| Crystal | Symmetry | Method | Remark | Net moment [μB/formula unit] |
|---|---|---|---|---|
| CuCrSnSe4 | Imma | r2SCAN | - | 0.00 |
| MnCu3O4 | Fmmm | HSE06 | another spin order may be lower | 4.0 |
| Fe3Pd5 | Cmmm | r2SCAN | - | 11.55 |
| Mn4Pt4Ni5 | I4/m | PBEsol | not the ground state | 16.32 |
| FeGa2Cl6 | C2/c | r2SCAN+U+rVV10 | - | 0.00 |
| CsAgCl3 | I4/mmm | r2SCANh | - | 0.00 |
| CdMnS2 | Cm | PBEsol | - | 0.00 |
| Cs2PbF6 | Amm2 | HSEsol | - | 0.00 |
| RhBi4 | Ia-3d | r2SCAN+rVV10 | - | 0.00 |
| orthorhombic Ca2Si | Pnma | r2SCAN | - | 0.00 |
| MnFe2Co2 | Imm2 | PBEsol | doubtful; another spin order may be lower | 2.76 |
| La2MnZnAs2S2 | P-4m2 | TPSS | - | 0.00 |
| Na2Sn2Br3Cl3 | R3 | r2SCAN+rVV10 | - | 0.00 |
| CdSe | Fm-3m | B3LYP | - | 0.00 |
| CrVTiN3 | P3m1 | WC | not the ground state | 2.27 |
| K4CuF6 | I4/mmm | r2SCAN | the magnetic order is undecided | 1.00 |
| Gd2OsB6 | Pbam | r2SCAN | - | 14.03 |
| NbO2F | P4mm | r2SCAN | - | 0.00 |
| Np2Se3S2 | P42/mcm | r2SCAN | the magnetic order is undecided | 6.3 |
| Sr8Ga16S31 | P1 | r2SCAN | - | 0.00 |
| CePt | Cmcm | optB86b-vdW | - | 0.61 |
| MoCl3 | R-3c | PBEsol+SOC | not the ground state | 2.99 |
| Sr9Bi2Te6 | Cmcm | r2SCAN+rVV10 | - | 0.00 |
| Sr3VO4 | P2/c | HISS | - | 0.00 |